DFT results

crystal & symmetry & theory & result \\
\hline
NiCoLaP2 & I-4m2, #119 & DFT-r2SCAN & minimum cobalt–phosphorus bond distance d_min 2.24 Å; minimum nickel–phosphorus bond distance d_min 2.24 Å; minimum lanthanum–phosphorus bond distance d_min 3.14 Å \\
TiCeGe & I4/mmm, #139 & DFT-r2SCAN & minimum titanium–germanium bond distance d_min 2.78 Å; minimum cerium–germanium bond distance d_min 3.08 Å \\
TlFr2Br4 & I4/mmm, #139 & r2SCAN+rVV10 & minimum thallium–bromine bond distance d_min 2.83 Å; minimum francium–bromine bond distance d_min 3.62 Å \\
Zn4AuAgLa2 & Amm2, #38 & DFT-r2SCAN & NN Zn–Zn separation 2.53 Å; minimum silver–zinc bond distance d_min 2.80 Å; minimum gold–zinc bond distance d_min 2.80 Å; minimum lanthanum–silver bond distance d_min 3.06 Å; minimum lanthanum–gold bond distance d_min 3.06 Å \\
GaBa5Br5 & C2/m, #12 & r2SCAN+rVV10 & minimum barium–gallium bond distance d_min 3.22 Å; minimum barium–bromine bond distance d_min 3.32 Å \\
FeNb2Si3 & P63/mmc, #194 & DFT-r2SCAN & minimum iron–silicon bond distance d_min 2.35 Å; NN Nb–Nb separation 2.73 Å \\
Cu2GeTe2Se & Cmc21 & r2SCAN+rVV10 & minimum copper–selenium bond distance d_min 2.38 Å; minimum germanium–selenium bond distance d_min 2.47 Å; minimum copper–tellurium bond distance d_min 2.54 Å \\
La5Pd2Sn & I4/mcm & DFT-r2SCAN & minimum lanthanum–palladium bond distance d_min 3.13 Å; minimum lanthanum–tin bond distance d_min 3.47 Å \\
Ni3VZrSc & R3m, #160 & DFT-r2SCAN & minimum vanadium–nickel bond distance d_min 2.44 Å; minimum zirconium–nickel bond distance d_min 2.82 Å; minimum scandium–nickel bond distance d_min 2.83 Å \\
Sc3Y2Se6 & C2/m, #12 & DFT-r2SCAN & minimum scandium–selenium bond distance d_min 2.72 Å; minimum yttrium–selenium bond distance d_min 2.82 Å \\
Y3La2 & R-3m, #166 & DFT-r2SCAN & NN Y–Y separation 3.59 Å; minimum lanthanum–yttrium bond distance d_min 3.67 Å \\
Ga12NiNd2 & P4/nbm, #125 & DFT-r2SCAN & NN Ga–Ga separation 2.44 Å; minimum nickel–gallium bond distance d_min 2.48 Å; minimum neodymium–gallium bond distance d_min 3.15 Å \\
SnIn3Ir & C2/m, #12 & DFT-r2SCAN & minimum iridium–indium bond distance d_min 2.69 Å; minimum iridium–tin bond distance d_min 2.70 Å \\
SrCa2Ge & Cmcm & DFT-r2SCAN & minimum calcium–germanium bond distance d_min 3.10 Å; minimum strontium–germanium bond distance d_min 3.40 Å \\
FeRh2Cu2 & R-3m & DFT-r2SCAN & minimum iron–copper bond distance d_min 2.47 Å; minimum iron–rhodium bond distance d_min 2.53 Å \\
Ta2RhPd & I4/mmm & DFT-r2SCAN & minimum tantalum–palladium bond distance d_min 2.81 Å; minimum tantalum–rhodium bond distance d_min 2.81 Å \\
Pt2NiMo & I4/mmm, #139 & DFT-r2SCAN & minimum molybdenum–nickel bond distance d_min 2.69 Å; NN Pt–Pt separation 2.69 Å \\
IrY4TeSe2 & P2/m, #10 & r2SCAN+rVV10 & minimum yttrium–iridium bond distance d_min 2.77 Å; minimum yttrium–selenium bond distance d_min 2.87 Å; minimum yttrium–tellurium bond distance d_min 3.03 Å \\
SnCrNaSe4 & Pm, #6 & r2SCAN+rVV10 & minimum chromium–selenium bond distance d_min 2.56 Å; minimum tin–selenium bond distance d_min 2.68 Å; minimum sodium–selenium bond distance d_min 2.97 Å \\
RuZrMgSc & P4mm, #99 & DFT-r2SCAN & minimum scandium–ruthenium bond distance d_min 2.78 Å; minimum zirconium–ruthenium bond distance d_min 2.80 Å; minimum magnesium–zirconium bond distance d_min 3.16 Å \\
V5O12 & C2, #5 & r2SCAN+U & minimum vanadium–oxygen bond distance d_min 1.63 Å \\
Sc6Ir5Ga & Immm & DFT-r2SCAN & minimum scandium–iridium bond distance d_min 2.78 Å; minimum scandium–gallium bond distance d_min 2.81 Å \\
Zn5LaCa4 & P4/mmm, #123 & DFT-r2SCAN & minimum calcium–zinc bond distance d_min 3.16 Å; minimum lanthanum–zinc bond distance d_min 3.24 Å \\
Mo2VTiO6 & R3, #146 & r2SCAN+U & minimum titanium–oxygen bond distance d_min 1.91 Å; minimum vanadium–oxygen bond distance d_min 2.08 Å; minimum molybdenum–oxygen bond distance d_min 2.11 Å \\